{"formula": "InPd3Ti2", "sg": "P-3m1", "xc": "r²SCAN", "unit-cell volume [Å³]": 195.6, "number of formula units Z": 2}
{"formula": "Co9Ge4B2", "sg": "I-42m", "xc": "r²SCAN", "unit-cell volume [Å³]": 320.7, "number of atoms in the cell": 30, "volume per atom [Å³]": 10.69}
{"formula": "BaMo2O8Sr", "sg": "I-4m2", "xc": "PET-MAD-S 1.6 (machine-learned potential)", "unit-cell volume [Å³]": 430.9, "number of formula units Z": 2}
{"formula": "AgAl4Cu2Ir", "sg": "P3m1", "xc": "MACE-MPA-0 (machine-learned potential)", "unit-cell volume (8 atoms) [Å³]": 122.3}
{"formula": "MoF5", "sg": "C2/c", "xc": "rVV10", "unit-cell volume [Å³]": 331.8, "number of atoms in the cell": 24}
{"formula": "AlSbTeZn", "sg": "R3m", "xc": "r²SCAN", "unit-cell volume (hexagonal axes, Z = 3) [Å³]": 348.5}
{"formula": "CdHg2SnTe4", "sg": "I-4", "xc": "r²SCAN", "unit-cell volume (Z = 2) [Å³]": 609.5}
{"formula": "HfMo3N4", "sg": "I4/mmm", "xc": "r2SCAN+D3(BJ)", "unit-cell volume [Å³]": 166.0, "number of formula units Z": 2}
{"formula": "In2AlGaAs2Sb2", "sg": "Pm", "xc": "r²SCAN", "unit-cell volume [Å³]": 229.2, "number of formula units Z": 1}
{"formula": "magnesium germanium nitride", "sg": "P3m1", "xc": "PBE", "unit-cell volume [Å³]": 49.29, "number of formula units Z": 1, "volume per atom [Å³]": 12.32}
{"formula": "CrPTi", "sg": "P-62m", "xc": "PBEsol", "unit-cell volume [Å³]": 111.6, "number of atoms in the cell": 9}
{"formula": "GaLiO4Ti", "sg": "Imma", "xc": "r²SCAN", "unit-cell volume (Z = 4) [Å³]": 278.3, "volume per atom [Å³]": 9.940}
{"formula": "HfO3Se5Ti3", "sg": "Pmm2", "xc": "PBEsol", "unit-cell volume (Z = 1) [Å³]": 224.1, "volume per atom [Å³]": 18.68}
{"formula": "Sc3GaN4", "sg": "Cmmm", "xc": "PBEsol", "unit-cell volume [Å³]": 173.0, "number of atoms in the cell": 16}
{"formula": "AsGa2P", "sg": "P-4m2", "xc": "PBE+D3(BJ)", "unit-cell volume [Å³]": 173.3, "number of formula units Z": 2}
{"formula": "Co2FePd2", "sg": "I4mm", "xc": "EAM (force field)", "unit-cell volume [Å³]": 127.6, "number of atoms in the cell": 10}
{"formula": "HfInPd2", "sg": "Fm-3m", "xc": "LDA", "unit-cell volume (16 atoms) [Å³]": 267.7, "volume per atom [Å³]": 16.73}
{"formula": "cubic trilithium antimonide", "xc": "RPBE", "unit-cell volume (16 atoms) [Å³]": 291.7}
{"formula": "BaGa2Ge2", "sg": "I4/mmm", "xc": "PET-OMat-S (machine-learned potential)", "unit-cell volume (Z = 2) [Å³]": 243.3}
{"formula": "As4CdHgSr4", "sg": "Cm", "xc": "PBEsol", "unit-cell volume [Å³]": 558.4, "number of formula units Z": 2}
{"formula": "La24OTe45I", "sg": "Cm", "xc": "r²SCAN", "unit-cell volume [Å³]": 4670, "number of formula units Z": 2, "volume per atom [Å³]": 32.89}
{"formula": "K3Se6Sn2U", "sg": "C2/m", "xc": "r2SCAN+rVV10", "unit-cell volume [Å³]": 712.1, "number of formula units Z": 2}
{"formula": "Cd6W", "sg": "Fm-3m", "xc": "r²SCAN", "unit-cell volume [Å³]": 595.2, "number of atoms in the cell": 28, "volume per atom [Å³]": 21.26}
{"formula": "Cd3S2Se2Sn", "sg": "Pmm2", "xc": "r²SCAN", "unit-cell volume (8 atoms) [Å³]": 181.0, "volume per atom [Å³]": 22.63}
{"formula": "Nb2O5", "sg": "I4/mmm", "xc": "PBEsol", "remark": "doubtful", "unit-cell volume (Z = 2) [Å³]": 262.2}
{"formula": "BaCoGeO4", "sg": "Cc", "xc": "r2SCAN+U", "unit-cell volume [Å³]": 444.9, "number of atoms in the cell": 28}
{"formula": "AuLaZn3", "sg": "I4mm", "xc": "r²SCAN", "unit-cell volume [Å³]": 200.7, "number of atoms in the cell": 10, "volume per atom [Å³]": 20.07}
{"formula": "Mo2SnB", "sg": "R3m", "xc": "PET-OMat-S (machine-learned potential)", "unit-cell volume (hexagonal axes) [Å³]": 181.9, "number of atoms in the cell": 12}
{"formula": "MgScO(BO3)", "sg": "Pmc21", "xc": "r²SCAN", "unit-cell volume [Å³]": 285.6, "number of formula units Z": 4}
{"formula": "CaCd3O12Sn2Ti2", "sg": "P1", "xc": "HSEsol", "unit-cell volume (Z = 1) [Å³]": 225.0}
{"formula": "AsNb2O8Sb", "sg": "P1", "xc": "LDA", "unit-cell volume (Z = 1) [Å³]": 148.3}
{"formula": "B3Fe5Mn", "sg": "C2/m", "xc": "r²SCAN", "unit-cell volume (Z = 4) [Å³]": 341.3}